trigonal ordered Mg0.5Hg0.5Se [#156], neutral mercury monovacancy, Hg-rich by r2SCAN+rVV10 -> net moment change 0.0 μ_B
orthorhombic Y3Pt2Ga9 [#71], neutral gallium monovacancy, site 2d at 0.5 0 0.5, Ga-rich by DFT-r2SCAN -> net moment change 0.0 μ_B
Sn3WO6 [C2/c], neutral Sn vacancy, site 8f at 0.17 0.15 0.88, Sn-rich by r2SCAN+rVV10 -> net moment change 0.0 μ_B
NiVF6 [P-1], neutral F vacancy, site 2i at 0.48 0.38 0.25, F-rich by r2SCAN+U -> net moment change 1 μ_B
Ba3NiO4 [R-3], neutral Ni vacancy, Ni-rich by r2SCAN+U -> net moment change 2 μ_B
monoclinic CaFe3O(PO4)3 [#11], neutral oxygen monovacancy, site 2e at 0.12 0.25 0.09, O-rich by r2SCAN+U -> net moment change 0.0 μ_B
monoclinic nickel ultraphosphate (NiP4O11) [#14], neutral oxygen monovacancy, site 4e at 0.25 0.07 0.13, O-rich by r2SCAN+U -> net moment change 0.0 μ_B